DFT results

At the r2SCAN level, Co5PtCu [I4mm] shows a conventional cell volume of 164.8 Å³, a number of formula units Z of 2 and a volume per atom of 11.77 Å³.
According to PBEsol, CrFeAs [P4/nmm] (remark: doubtful) has a cell volume of 75.13 Å³ and a number of atoms in the cell of 6.